{"compound": "BaMg2O3", "space_group": "Immm", "method": "r2SCAN meta-GGA", "remark": "without LO-TO splitting", "top optical phonon [cm-1]": 526}
{"compound": "KP3O8", "space_group": "C2/m", "method": "MACE-MPA-0 (machine-learned potential)", "remark": "without LO-TO splitting", "top optical phonon [cm-1]": 1214}